According to PET-MAD-S 1.6 (machine-learned potential), Co3CuSe4S4 (C2/m) has a volume of the conventional unit cell (24 atoms) of 410.9 Å³ and a volume per atom of 17.12 Å³.
At the r2SCAN level, C49-TiSi2 shows a volume of the conventional unit cell (12 atoms) of 169.9 Å³.
At the LDA level, Nb2CoAl8 (P4/mmm) shows a volume of the conventional unit cell of 164.2 Å³ and a number of formula units Z of 1.
At the r2SCAN level, cubic Laves phase HoRh2 shows a volume of the conventional unit cell (24 atoms) of 415.2 Å³.
At the PET-OMat-S (machine-learned potential) level, Y4Ir3Cu (P4/mmm) shows a volume of the conventional unit cell (Z = 1) of 163.1 Å³.
At the MACE-MPA-0 (machine-learned potential) level, Sc2GeO5 (I4_1/amd) shows a volume of the conventional unit cell (32 atoms) of 432.7 Å³.
At the PET-OMat-S (machine-learned potential) level, CaIrNiSi2 (I-4m2) shows a volume of the conventional unit cell of 161.2 Å³ and a number of formula units Z of 2.
At the PBE level, ordered YScAl0.5In1.5N4 (P2) shows a volume of the conventional unit cell of 202.3 Å³ and a number of atoms in the cell of 16.